GaNi₂Se₃ (#9); r²SCAN; mean Bader charge (Ni): 0.52 e; mean Bader charge (Ga): 1.03 e; mean Bader charge (Se): -0.69 e